Simulation summary

| Compound | Space group | System | Method | Remark | Result |
|---|---|---|---|---|---|
| In2Se | P-3m1 | cell parameters taken from In2Te | PBEsol | - | density of states within about 0.2 eV of the Fermi level 0.278 states/eV per atom; mean Fermi velocity 6.968 10⁵ m/s |
| Rb3AuI2 | Immm | - | r2SCAN | - | computed band gap 3.77 eV |
| Sr2Nb5O9(001) (P4/mmm)/PbZrO3(001) (Pbam) stack | - | - | r²SCAN+rVV10 with HSE06 band edges | this method failed a lab check: a barrier's change between two metals on one substrate | electron barrier -0.164 eV; hole barrier 3.70 eV |
| CsYMnBr6 | P312 | - | r²SCAN+rVV10 | - | computed widest gap near the Fermi level 3.441 eV; computed gap between filled and empty levels 3.441 eV |